DFT results

ZnTe (P63mc) by r2SCAN meta-GGA => unit cell volume (Z = 4) 226.0 Å³, volume per atom 28.25 Å³
Sc2SeS2 (Immm) by r²SCAN+rVV10 => volume of the unit cell 225.4 Å³, number of atoms in the cell 10
KTlGe (P-6m2) by r²SCAN+rVV10 => unit cell volume (Z = 1) 98.23 Å³
Al6Te2Se3S (Cm) by PET-OMAD-S+D3(BJ) (machine-learned potential) => unit-cell volume 598.1 Å³, number of atoms in the cell 24, volume per atom 24.92 Å³
MgGeO3 (P4mm) by revPBE+D3(BJ) => volume of the conventional unit cell 56.72 Å³, number of formula units Z 1
RuCu (Pm-3m) by optB86b-vdW => unit cell volume (2 atoms) 25.26 Å³, volume per atom 12.63 Å³
Sc2SnSiO7 (Cm) by DFT (PBEsol) => unit cell volume (Z = 2) 282.1 Å³
PtTeSe (Pmn21) by MACE-MPA-0 (machine-learned potential) => volume of the conventional unit cell (Z = 2) 142.9 Å³
ordered Hf0.2Ti0.8N (I4/m) by r2SCAN meta-GGA => volume of the unit cell 199.4 Å³, number of atoms in the cell 20
LuSi (Cmcm) by r2SCAN meta-GGA (remark: doubtful) => unit cell volume (Z = 4) 158.6 Å³
Sr2Si3O8 (P21) by r2SCAN meta-GGA => unit cell volume (52 atoms) 736.8 Å³
Sb2CrO2S3 (I4/mmm) by SevenNet-0 (machine-learned potential) => unit-cell volume (Z = 2) 260.9 Å³
Na2PtS2 (Cmc21) by r2SCAN meta-GGA => cell volume V (20 atoms) 400.2 Å³
TiHfMoSi6 (P2) by r2SCAN meta-GGA => unit-cell volume 129.7 Å³, number of atoms in the cell 9
Ti3HfCN3 (P4/mmm) by MS2 => volume of the unit cell 81.75 Å³, number of atoms in the cell 8
KCu3O2 (R-3m) by SevenNet-l3i5 (machine-learned potential) => unit cell volume (hexagonal axes) 314.0 Å³, number of atoms in the cell 18